Simulation summary

tetragonal Ba3Hf2O7 (barium hafnium oxide) (I4/mmm) was studied in r2SCAN+U, where its elongation of the equilibrium shape equals 1, its flatness of the equilibrium shape equals 1.79, its share of the equilibrium shape on its main form of face equals 47 %, its mean surface energy of the equilibrium shape equals 0.89 J/m², its formation energy of a 5 nm particle equals -3.483 eV per atom and its sphericity of the equilibrium shape equals 0.847.

tetragonal U2TcN2 (uranium technetium nitride) (I4/mmm) was studied in r2SCAN, where its elongation of the equilibrium shape equals 1, its flatness of the equilibrium shape equals 1.082, its share of the equilibrium shape on its main form of face equals 32 %, its mean surface energy of the equilibrium shape equals 1.63 J/m², its formation energy of a 5 nm particle equals -0.981 eV per atom and its sphericity of the equilibrium shape equals 0.95.

Within r2SCAN, tetragonal Hf3Nb2Sb3 (hafnium niobium antimonide) (I4cm) (remark: with most of the surface rearranged) is found to have an elongation of the equilibrium shape of 1.15, a flatness of the equilibrium shape of 1, a share of the equilibrium shape on its main form of face of 34 %, a mean surface energy of the equilibrium shape of 1.18 J/m², a formation energy of a 5 nm particle of -0.211 eV per atom and a sphericity of the equilibrium shape of 0.95.